Calculated properties

formula, space group, functional, result
Ba5Ni intermetallic, "Cm, no. 8", DFT (r2SCAN), resistivity times mean free path along worst axis 267 ×10⁻¹⁶ Ω m²; spin polarisation of current 23 %
Ca2Ag3Sn5 intermetallic, "Cmc21, no. 36", DFT (r2SCAN), resistivity times mean free path along worst axis 41.7 ×10⁻¹⁶ Ω m²
SrMgCu intermetallic, "C2/m, no. 12", DFT (r2SCAN), resistivity times mean free path along worst axis 24.6 ×10⁻¹⁶ Ω m²
Ti2RhZn intermetallic, "P4/mmm, no. 123", DFT (r2SCAN), resistivity times mean free path along worst axis 14.5 ×10⁻¹⁶ Ω m²
Y2Ir3CuGa4 intermetallic, "P-4m2, no. 115", DFT (r2SCAN), resistivity times mean free path along worst axis 29.1 ×10⁻¹⁶ Ω m²
Zr2AlSe, Cmcm, DFT (r2SCAN), resistivity times mean free path along worst axis 113 ×10⁻¹⁶ Ω m²
Mg2Pd5Si (magnesium palladium silicide), "Pbam, no. 55", DFT (r2SCAN), resistivity times mean free path along worst axis 26.4 ×10⁻¹⁶ Ω m²
ScHf2NiIr2Al3, "Amm2, no. 38", DFT (r2SCAN), resistivity times mean free path along worst axis 36.7 ×10⁻¹⁶ Ω m²